Calculated properties

## Sc5Co4Cu (P4/mmm)
r2SCAN meta-GGA results
total magnetic moment per atom: 0.15 μB per atom

## La6Ge2AsTe3 (C2/m)
r²SCAN+rVV10 results
total magnetic moment per atom: 0.00 μB per atom

## RhNi3Cu4 (I4/mmm)
r2SCAN meta-GGA results
total magnetic moment per atom: 0.27 μB per atom

## Na2Cu2PuSe4 (C2/m)
r2SCAN meta-GGA results
total magnetic moment per atom: 0.00 μB per atom